cubic Y2O3 (space group Ia-3), Ca on Y's site next to a vacancy of Y
functional: DFT-r2SCAN
remark: the host may rearrange around Ca_Y–v_Y(-1)
metastable transition level ε(-1/-2) measured from the VBM: 1.40 eV

alpha-quartz SiO₂, oxygen-site nitrogen paired with sodium at an interstitial site
functional: DFT-HSE06
remark: the host may rearrange around N_O–Na_i(-2); some electrons of N_O–Na_i(-2) may be the host's own
metastable transition level ε(-1/-2) measured from the VBM: 6.75 eV
metastable transition level ε(-1/-2) measured down from the CBM: 1.04 eV

monoclinic ZrO₂ (space group P2₁/c), oxygen-site carbon paired with zirconium-site niobium
functional: DFT-r2SCAN
remark: C_O–Nb_Zr(+7) may not be converged
metastable transition level ε(+7/+6) measured from the VBM: 2.02 eV